{"formula": "AlSiP", "sg": "R3m, no. 160", "case": "plane: (1 0 1), donors: 5, acceptors: 5, bias: 2, permittivity: 27.4", "xc": "Kwant, on bands from HSE06 with spin-orbit coupling", "remark": "or more, for an indirect gap, without phonons, with a chosen permittivity of 27.4", "area-specific tunnel resistance at V = 0 [log₁₀ of Ω cm²]": 5}